| compound | space group | case | method | remark | result |
|---|---|---|---|---|---|
| Cu2BeSiSe4 | I-42m | - | HSE06 + SOC | - | undoped electrical conductivity over relaxation time along the a axis at 900 K 0.00031 ×10¹⁸ per Ω m s; σ_c/τ (undoped, 900 K) 0.00018 ×10¹⁸ per Ω m s |
| BeZnGe2As4 | I-4, no. 82 | - | r²SCAN+rVV10 | - | heat of formation -0.22 eV/atom |
| wurtzite-derived Mg2SbN3 | - | C substitutional on N (CN), 4a site at (0, 0.35, 0.88) | r²SCAN with HSE06 band edges | further charges may be stable | unpaired electron count at charge 0 1; unpaired electron count at charge -1 0.00 |
| K3CeZr2Se6 | C2/m | - | r²SCAN+rVV10 | - | volume 27.1 Å³ per atom |
| Ba4N2ICl | R-3m | - | r²SCAN+rVV10 | - | m_e* in the ab plane 0.53 m0; electron m* (∥ c) 0.75 m0 |
| GaTa2V2Se8 | Imm2, no. 44 | - | DFT (r2SCAN) | - | Weiss temperature -442 K |
| tetradymite-type Bi2TeSe2 | - | F substitutional on Te (FTe), defect formation energy minimized over growth conditions | r²SCAN+rVV10 with HSE06 band edges | - | midgap formation energy 0.67 eV |
| ordered Sc0.5In0.5N | P3m1, no. 156 | - | PET-OMat-S (machine-learned potential) | without LO-TO splitting | ω_max(Γ) 557 cm^-1 |